- Cs₃Bi (space group No. 225): DFT-LDA conventional cell volume (Z = 4) 718.8 Å³
- LiMnSe₂ (space group No. 60): r2SCAN meta-GGA unit cell volume 293.8 Å³, number of atoms in the cell 16, volume per atom 18.36 Å³
- Ta₃C₂S₂ (space group No. 166): r2SCAN meta-GGA conventional cell volume (hexagonal axes) 315.4 Å³, number of atoms in the cell 21
- NaCl-type CdS: r2SCAN meta-GGA volume of the unit cell (Z = 4) 162.7 Å³
- Ir₂PtNi (space group No. 123): r2SCAN meta-GGA cell volume V 54.18 Å³, number of formula units Z 1
- Sn₂SiS₂Se₄ (space group No. 156): vdW-DF3-opt2 volume of the conventional unit cell (Z = 1) 211.2 Å³
- ZnBi₂PbO₆ (space group No. 146): MACE-MPA-0 (machine-learned potential) conventional cell volume (hexagonal axes, 30 atoms) 440.4 Å³
- AgScSe₂ (space group No. 122): HISS cell volume 445.5 Å³, number of atoms in the cell 16, volume per atom 27.85 Å³
- BeInAlSe₂S₂ (space group No. 5): DFT-LDA conventional cell volume (14 atoms) 299.8 Å³
- ordered InP₀.₅Sb₀.₅ (space group No. 166): PET-OMat-S (machine-learned potential) cell volume (hexagonal axes, 12 atoms) 301.7 Å³
- fluorite-type PtGa2 (space group Fm-3m): GGA-PBE volume of the unit cell 217.1 Å³, number of atoms in the cell 12
- Ba₂CuAgAs₂ (space group No. 187): r²SCAN+rVV10 unit cell volume (Z = 1) 156.8 Å³
- HfTiSnS₆ (space group No. 156): rev-vdW-DF2 volume of the conventional unit cell (Z = 1) 192.0 Å³
- MoVS₂Se₂ (space group No. 187): r²SCAN+D3(BJ) unit cell volume 113.6 Å³, number of atoms in the cell 6
- wurtzite CdSe (space group No. 186): BLYP unit cell volume 124.9 Å³, number of formula units Z 2
- Sc₂Ti₂O₇ (space group No. 15): r²SCAN+U+rVV10 volume of the conventional unit cell (88 atoms) 954.8 Å³, volume per atom 10.85 Å³